Computed values

* SrLaInO4 in Pca21, Sr vacancy: r2SCAN with HSE06 band edges zero-phonon line (ZPL) for electron capture at q = -1 3.04 eV, lattice reorganization energy λ (e⁻ capture, initial q = -1) 1.33 eV, average phonon energy for electron capture in charge state -1 40 meV, lower limit of the Huang-Rhys parameter for electron capture at q = -1 32.9, classical CC-diagram barrier to nonradiative electron trapping by a defect of charge -1 0.56 eV, emission peak energy for radiative electron capture in charge state -1 1.72 eV
* KCuS in Pnma, interstitial S: r2SCAN+rVV10 with HSE06 band edges (remark: further charges may be stable) zero-phonon line (ZPL) for electron capture at q = 0 1.49 eV, lattice reorganization energy λ (e⁻ capture, initial q = 0) 0.78 eV, emission peak energy for radiative electron capture in charge state 0 0.70 eV, emission linewidth at 300 K for electron capture by the 0 charge state 0.49 eV
* Rb₂Cu₂TiS₄ in #132, F atom occupying a S lattice site (F_{S}): r2SCAN with HSE06 band edges (remark: further charges may be stable) 0–0 transition energy for hole capture starting from charge state 0 1.57 eV, structural relaxation energy after a defect of charge 0 captures a hole 0.36 eV, mean energy of the phonons coupled to hole capture by a centre of charge 0 36 meV, lower-bound estimate of the Huang–Rhys parameter S for hole trapping in charge state 0 10.0, crossing-point barrier for nonradiative multiphonon hole capture by the center in charge state 0 1.01 eV, free-to-bound emission peak (radiative hole capture, initial q = 0) 1.21 eV
* rhombohedral BiI3 in R-3, Eu on Bi's site: r2SCAN+rVV10 with HSE06 band edges (remark: further charges may be stable) zero-phonon line (ZPL) for electron capture at q = 0 1.81 eV, lattice reorganization energy λ (e⁻ capture, initial q = 0) 0.30 eV, average phonon energy for electron capture in charge state 0 13 meV, lower limit of the Huang-Rhys parameter for electron capture at q = 0 22.9, classical CC-diagram barrier to nonradiative electron trapping by a defect of charge 0 1.89 eV, emission peak energy for radiative electron capture in charge state 0 1.51 eV
* NaCaSiO3(OH) in P21, Na vacancy: r2SCAN with HSE06 band edges (remark: further charges may be stable) zero-phonon line (ZPL) for electron capture at q = 0 4.41 eV, lattice reorganization energy λ (e⁻ capture, initial q = 0) 1.63 eV, average phonon energy for electron capture in charge state 0 114 meV, lower limit of the Huang-Rhys parameter for electron capture at q = 0 14.3, classical CC-diagram barrier to nonradiative electron trapping by a defect of charge 0 1.19 eV, emission peak energy for radiative electron capture in charge state 0 2.78 eV
* ceria (cerium(IV) oxide) in #225, Mo interstitial (Moᵢ): r2SCAN with HSE06 band edges (remark: further charges may be stable) zero-phonon line (ZPL) for electron capture at q = +3 1.77 eV, lattice reorganization energy λ (e⁻ capture, initial q = +3) 0.28 eV, average phonon energy for electron capture in charge state +3 47 meV, lower limit of the Huang-Rhys parameter for electron capture at q = +3 6.1, classical CC-diagram barrier to nonradiative electron trapping by a defect of charge +3 1.93 eV, emission peak energy for radiative electron capture in charge state +3 1.48 eV
* barium zinc fluoride in #36, O atom occupying a F lattice site (O_{F}), on the 4a site, fractional coordinates 0, 0.47, 0.36: r2SCAN with HSE06 band edges zero-phonon line (ZPL) for electron capture at q = 0 4.37 eV, lattice reorganization energy λ (e⁻ capture, initial q = 0) 1.71 eV, average phonon energy for electron capture in charge state 0 37 meV, lower limit of the Huang-Rhys parameter for electron capture at q = 0 46.4, classical CC-diagram barrier to nonradiative electron trapping by a defect of charge 0 1.04 eV, emission peak energy for radiative electron capture in charge state 0 2.66 eV
* Sr₂Zn₂O₂SeS in #156, Fe atom occupying a Zn lattice site (Fe_{Zn}), on the 1c lattice site with fractional coordinates 2/3, 1/3, 0.26: r2SCAN with HSE06 band edges zero-phonon line (ZPL) for electron capture at q = +1 1.93 eV, lattice reorganization energy λ (e⁻ capture, initial q = +1) 0.54 eV, average phonon energy for electron capture in charge state +1 42 meV, lower limit of the Huang-Rhys parameter for electron capture at q = +1 12.8, classical CC-diagram barrier to nonradiative electron trapping by a defect of charge +1 0.88 eV, emission peak energy for radiative electron capture in charge state +1 1.39 eV